PBE+U predicts that Cu₂MnF₄ (P4₁22) has a cell volume (28 atoms) of 423.1 Å³ and a volume per atom of 15.11 Å³. PBE predicts that AlFe (Pm-3m) has a cell volume of 23.81 Å³ and a number of atoms in the cell of 2. r2SCAN+rVV10 gives Co2NbMoS6 (R-3m) a cell volume (hexagonal axes) of 3938 Å³ and a number of formula units Z of 24. r²SCAN predicts that Cs₃HgInTeS₃ (P2₁/c) has a cell volume of 1377 Å³ and a number of atoms in the cell of 36.